DFT results

r²SCAN with hybrid band edges gives a-Ba0.5Y0.5O1.07N0.12 deposited on Si (remark: a learned potential made the glass; this method failed its lab check) an electron barrier of 1.004 eV and a hole barrier of 1.142 eV. r²SCAN+rVV10 with HSE06 band edges gives a film of Pd (111) on cubic CdSe (110), lattice match 3 (remark: this method failed a lab check: a barrier's change between two metals on one substrate) an electron barrier of -0.187 eV and a hole barrier of 1.58 eV. In the lab, Pd on CdSe shows a Schottky barrier for electrons of 0.42 eV (n-type). r²SCAN+rVV10 with HSE06 band edges gives a film of HoHg (110) on CuAlTe2 (110) (remark: this method failed a lab check: a barrier's change between two metals on one substrate; 4f levels left out) an electron barrier of 1.18 eV and a hole barrier of 0.930 eV. r²SCAN+rVV10 with HSE06 band edges gives monolayer WSi2N4 on Ag(111) (remark: this method failed a lab check: a barrier's change between two contacts, against spectra) an electron barrier of 0.591 eV and a hole barrier of 2.103 eV.